Computed values

r²SCAN+rVV10 run on CaAl4Te7 in Pmn21 finished: maximum phonon frequency = 364 cm⁻¹, mean phonon frequency = 162 cm⁻¹, Debye temperature from the mean lattice vibrational frequency = 310 K, largest gap in the vibrational density of states (VDOS) = 87 cm⁻¹, phonon zero-point energy E_ZP = 30.1 meV atom⁻¹, gravimetric heat capacity at constant volume (298 K) = 0.268 J/(g K)
r²SCAN+rVV10 shifted to the HSE06 gap run on rhombohedral K4SeS in R-3m, #166 finished: E_onset (direct absorption, α = 1/μm) = 3.33 eV, calculated blueshift of the absorption onset from the bandgap = 0.22 eV, E_onset (direct absorption, α = 10/μm) = 3.92 eV, coefficient of direct absorption for 589 nm light = 0.00 per μm, limiting efficiency of a 0.5-micrometre-thick solar cell based on the direct absorption spectrum = 2.3 %
r²SCAN+rVV10 run on Y6As2TeSe3 in C2/m finished: luminous transmittance of a 10 nm thick film = 79 %, width of the photon-energy range with hyperbolic dispersion = 0.00 eV, mean interband ε″ (800–2500 nm) = 17
r²SCAN run on cubic RhAsTe in P2_13, #198 (remark: without LO-TO splitting) finished: highest Γ-point phonon frequency = 245 cm⁻¹
r²SCAN+U run on Ba2CaV2Si4O14 in P1 finished: Bader partial charge averaged over Ba sites = 1.66 e, Bader partial charge averaged over Ca sites = 1.61 e, Bader partial charge averaged over V sites = 1.90 e, Bader partial charge averaged over Si sites = 3.32 e, Bader partial charge averaged over O sites = -1.57 e
r²SCAN run on monoclinic Cu2CoSe4 in C2/m, #12 finished: interband part of Im ε(ω) at a photon energy of 0.5 eV = 48, interband part of Im ε(ω) at a photon energy of 0.75 eV = 61, interband part of Im ε(ω) at a photon energy of 1 eV = 50, interband part of Im ε(ω) at a photon energy of 1.25 eV = 39, interband part of Im ε(ω) at a photon energy of 1.5 eV = 29, interband part of Im ε(ω) at a photon energy of 2 eV = 19
r²SCAN run on orthorhombic Mn2CoGe in Imm2, #44 finished: compression modulus = 114 GPa
DD-RSH-CAM run on tetragonal Ga2GeTe in I-42d, #122, V_Te finished: (2+/0) transition level above the valence band = 0.25 eV, (2+/0) transition level below the conduction band = 1.01 eV
r²SCAN+rVV10 with HSE06 band edges run on rhombohedral Bi2Te3(0001) on a hexagonal MoSe2(0001) substrate finished: conduction-band edge of the film above that of the substrate = -1.17 eV
r²SCAN run on tetragonal Ti3Pt4 in I4/mmm, #139, +1.6% [100] uniaxial strain, lateral dimensions fixed (remark: without LO-TO splitting) finished: highest Γ-point phonon frequency = 267 cm⁻¹
r²SCAN run on tetragonal TiV5Sn2 in P-4m2, #115 finished: g(E_F) = 0.53 per eV per atom
r²SCAN run on monoclinic La4CuGa in P2_1/m, #11 finished: ρ = 6.62 g/cm3
HSE06 run on triclinic Ag2Te4O11 in P-1, #2, (001) face, Ag termination above a half-occupied layer of Te and O, from the bulk band edges finished: surface electron affinity (EA) = 2.76 eV
r²SCAN+U run on MgAlCrO4 spinel in Imma, #74, at 300 kelvin finished: lattice thermal conductivity κ_L in the a direction = 38 W/m-K, κ_ph ∥ b = 44 W/m-K, κ_L,c = 43 W/m-K
r²SCAN run on monoclinic CuSbBO5 in C2/c, #15 finished: electron DOS mass m_de = 9.7 m_0, effective conduction band density of states (300 K) = 7.6e+20 per cm³, E(next same-spin CB) − E(lowest CB) = 2.58 eV, hole eff. mass = 9.0 m_0, valence band DOS mass = 9.0 m_0, effective valence band density of states (300 K) = 6.8e+20 per cm³
r²SCAN+U run on monoclinic BaMnAlF7 in C2/c, #15 finished: hole effective mass along the b axis = 39 m_0